First-principles data

beta-TaNO was studied in r2SCAN, where its cell volume (Z = 4) equals 128.6 Å³.
cubic HfSb in Pm-3m was studied in PBEsol, where its cell volume (2 atoms) equals 42.99 Å³.
cubic Sn3SiGe4 in P-43m was studied in PBEsol, where its cell volume equals 212.6 Å³, its number of formula units Z equals 1 and its volume per atom equals 26.58 Å³.
orthorhombic In2Sr2Se5 in Ima2 was studied in PBEsol, where its cell volume equals 1044 Å³ and its number of atoms in the cell equals 36.
rhombohedral In2ScSe4 in R-3m was studied in rev-vdW-DF2, where its cell volume (hexagonal axes, 21 atoms) equals 581.3 Å³.
Within PBEsol, tetragonal AgKSe in P4/nmm is found to have a cell volume (Z = 2) of 150.8 Å³.
Within r2SCAN+rVV10, monoclinic Ga2InAs3 in Cc is found to have a cell volume of 581.5 Å³ and a number of formula units Z of 4.
monoclinic wolframite-type copper(II) tungstate was studied in PBEsol (remark: not the ground state), where its cell volume equals 128.3 Å³ and its number of atoms in the cell equals 12.
tetragonal Sn2PtNb2Zr3 in I4/m was studied in r2SCAN, where its cell volume equals 650.2 Å³, its number of formula units Z equals 4 and its volume per atom equals 20.32 Å³.
Within r2SCAN, monoclinic Ru2AuO3F6 in Cm is found to have a cell volume (24 atoms) of 348.7 Å³ and a volume per atom of 14.53 Å³.
Within SevenNet-0 (machine-learned potential), rhombohedral VTa3Nb2 in R-3m is found to have a cell volume (hexagonal axes) of 324.5 Å³, a number of formula units Z of 3 and a volume per atom of 18.03 Å³.
Within AM05, tetragonal PtBaCs2O4 in I-4m2 is found to have a cell volume of 324.2 Å³ and a number of formula units Z of 2.
tetragonal BaK2I4 in I-42d was studied in r2SCAN, where its cell volume (Z = 4) equals 1193 Å³ and its volume per atom equals 42.60 Å³.
Within r2SCAN+D3(BJ), trigonal Ce2GeCl2 in P-3m1 (remark: doubtful: the cell isn't fully relaxed) is found to have a cell volume of 141.1 Å³ and a number of atoms in the cell of 5.
TiTaN in P2/m was studied in r2SCAN, where its cell volume (Z = 2) equals 76.14 Å³ and its volume per atom equals 12.69 Å³.
Within PET-OMat-S (machine-learned potential), tetragonal NiCoZrSi2 in I-4m2 is found to have a cell volume (Z = 2) of 136.5 Å³.
Within r2SCAN, monoclinic W2ScCuO8 in C2/c is found to have a cell volume (Z = 4) of 545.8 Å³ and a volume per atom of 11.37 Å³.
Within SevenNet-0 (machine-learned potential), Al4AsBi3 in P-43m is found to have a cell volume of 244.3 Å³ and a number of formula units Z of 1.
Within r2SCAN, orthorhombic Sc3LiS4 in Cmmm is found to have a cell volume of 281.4 Å³ and a number of atoms in the cell of 16.
orthorhombic AuAgS in Fddd was studied in PBE+D3(BJ), where its cell volume equals 990.7 Å³ and its number of atoms in the cell equals 48.
Within SevenNet-0 (machine-learned potential), monoclinic SnGeSi2O8 in C2 is found to have a cell volume of 391.6 Å³, a number of formula units Z of 2 and a volume per atom of 16.32 Å³.
orthorhombic AlCuLa in Pnma was studied in r2SCAN, where its cell volume equals 251.8 Å³ and its number of atoms in the cell equals 12.
Within MACE-MPA-0 (machine-learned potential), tetragonal NiMgTe2 in P-4m2 is found to have a cell volume of 115.5 Å³, a number of atoms in the cell of 4 and a volume per atom of 28.87 Å³.
Within r2SCAN, hexagonal BeTiSi in P6_3/mmc is found to have a cell volume (12 atoms) of 151.3 Å³.